{"formula": "tetragonal MgF2(110)/TiO2(110) [P42/mnm]", "xc": "r2SCAN+rVV10 with HSE06 band edges", "valence band discontinuity ΔEv (positive if higher in the film) [eV]": -2.97, "conduction band discontinuity ΔEc (positive if higher in the film) [eV]": 3.29}
{"formula": "cubic Cu3NbSe4(110)/tetragonal CdSiAs2(110)", "xc": "r2SCAN+rVV10 with HSE06 band edges", "valence band discontinuity ΔEv (positive if higher in the film) [eV]": -0.24, "conduction band discontinuity ΔEc (positive if higher in the film) [eV]": 0.46}
{"formula": "tetragonal CaO2(001)/cubic K2SnCl6(100)", "xc": "r2SCAN+rVV10 with HSE06 band edges", "valence band discontinuity ΔEv (positive if higher in the film) [eV]": 0.64, "conduction band discontinuity ΔEc (positive if higher in the film) [eV]": 2.06}
{"formula": "hexagonal CdSe(11-20)/orthorhombic Pb2OClF(001)", "xc": "r2SCAN+rVV10 with HSE06 band edges", "valence band discontinuity ΔEv (positive if higher in the film) [eV]": 1.24, "conduction band discontinuity ΔEc (positive if higher in the film) [eV]": -0.64}